DFT results

Within r2SCAN meta-GGA, ScTiFe2 (P4/mmm) is found to have a saturation magnetization of 0.46 T and a spin polarisation P(E_F) of -43 %.
Ta2Ni3Ga (P63/mmc) was studied in r2SCAN meta-GGA, where its saturation magnetization equals 0.37 T and its spin polarisation P(E_F) equals 57 %.
Within r2SCAN+U, trigonal CsGaUBr6 (P-31c, #163) is found to have a saturation magnetization of 0.058 T.
Within r2SCAN+U+rVV10, triclinic MoHC2O3Cl6 (P-1, #2) is found to have a saturation magnetization of 0.046 T.